compound & symmetry & theory & remark & surface ionisation energy by G0W0 [eV] & surface electron affinity by G0W0 [eV] & barrier for holes from InP by G0W0 at the most stable face [eV] \\
\hline
monoclinic AgSbS$_2$ (101) surface & C2/c & band alignment in G0W0 (on r2SCAN's bands) & about 0.8 eV more on a face of like energy & 5.69 & 3.66 & -0.30 \\